DFT results

Crystal & Symmetry & Case & Functional & Result \\
\hline
SrZn2Ge2 & C2/m & - & r2SCAN & energy above the convex hull 0.0 meV/atom; cohesive energy (E$_{coh}$) 2.92 eV/atom; Fermi-level density of states 0.09 per eV per atom; γ$_{bare}$ 1.10 mJ/(mol K²); theoretical density 5.97 g/cm³ \\
orthorhombic PdSbAs & Pmn2$_{1}$, orthorhombic & +1.6% (001) biaxial strain & PBEsol+DMFT & Sommerfeld constant 3.450 mJ/(mol K²) \\
tetragonal Ga$_{4}$Rh$_{2}$Mg & P4$_{2}$/mnm, tetragonal & - & r2SCAN & energy above the convex hull 93 meV/atom; cohesive energy (E$_{coh}$) 3.90 eV/atom; Fermi-level density of states 0.33 per eV per atom; γ$_{bare}$ 5.46 mJ/(mol K²); theoretical density 7.57 g/cm³ \\
Mn2CrO4 & C2/c & - & r²SCAN+U & vibrational entropy S$_{vib}$ at T = 50 K 4.2 J/(mol K); vibrational entropy S$_{vib}$ at T = 100 K 22.4 J/(mol K); vibrational entropy S$_{vib}$ at T = 200 K 71.4 J/(mol K); vibrational entropy S$_{vib}$ at T = 298 K 118.3 J/(mol K); vibrational entropy S$_{vib}$ at T = 600 K 222.6 J/(mol K); vibrational entropy S$_{vib}$ at T = 1000 K 307.3 J/(mol K) \\
cubic Au$_{7}$Rh & Fm-3m, cubic & - & r2SCAN & energy above the convex hull 71 meV/atom; cohesive energy (E$_{coh}$) 3.60 eV/atom; Fermi-level density of states 0.59 per eV per atom; γ$_{bare}$ 11.12 mJ/(mol K²); theoretical density 18.07 g/cm³; ΔE$_{f}$ with SOC 0.059 eV/atom \\
tetragonal ScCuOS & P4/nmm, tetragonal & - & r2SCAN & heat capacity C$_{v}$ at 50 K 21.6 J/(mol K); heat capacity C$_{v}$ at 100 K 46.4 J/(mol K); heat capacity C$_{v}$ at 200 K 74.0 J/(mol K); heat capacity C$_{v}$ at 298 K 85.2 J/(mol K); heat capacity C$_{v}$ at 600 K 95.6 J/(mol K); heat capacity C$_{v}$ at 1000 K 98.4 J/(mol K) \\
orthorhombic Al$_{2}$PdFe$_{2}$B$_{2}$ & Cmmm, orthorhombic & (001) plane strained biaxially by -2.4%, remaining dimensions unchanged & PBEsol+DMFT & Sommerfeld constant 31.731 mJ/(mol K²) \\
orthorhombic Pd$_{2}$Rh$_{3}$Nb$_{3}$ & Pmmm, orthorhombic & - & r2SCAN & energy above the convex hull 64 meV/atom; cohesive energy (E$_{coh}$) 5.89 eV/atom; Fermi-level density of states 0.76 per eV per atom; γ$_{bare}$ 14.32 mJ/(mol K²); theoretical density 10.86 g/cm³ \\